DFT results

Q: What does r2SCAN+rVV10 shifted to the HSE06 gap give for Cs5As2Cl2 (Cmce)?
A: The calculated onset energy in excess of the band gap Eg is 0.48 eV, the direct-transition absorption onset at α = 10 × 10⁴ cm⁻¹ is 1.30 eV, the coefficient of direct absorption for 589 nm light is 0.082 per μm and the ideal PCE at 0.5 μm absorber thickness (direct transitions only) is 9.7 %.

Task: estimate the B3LYP result for tetragonal CsAuBr₃ perovskite (I4/mmm, No. 139).
Answer: average volume per atom 40.6 Å³ per atom